Computed values

| crystal | symmetry | method | remark | result |
|---|---|---|---|---|
| CrGeWO6 | P4_2nm | r2SCAN+U | - | constant-volume heat capacity at 50 K 12.6 J/(mol K); constant-volume heat capacity at 100 K 47.7 J/(mol K); constant-volume heat capacity at 200 K 116.1 J/(mol K); constant-volume heat capacity at 298 K 157.5 J/(mol K); constant-volume heat capacity at 600 K 203.4 J/(mol K); constant-volume heat capacity at 1000 K 216.0 J/(mol K) |
| amorphous Ni63Zr37 | - | r²SCAN | a learned potential made the glass | DOS(EF) 0.72 per eV per atom; unrenormalized Sommerfeld coefficient γ 2.0 ×10⁻⁴ k_B/K per atom |